Crystal	Space group	Method	Predicted Ce³⁺ 5d level position below the host CBM [eV]
cesium strontium bromide (CsSrBr<sub>3</sub>)	Pnma	r2SCAN+U, at the ground state's structure	1.89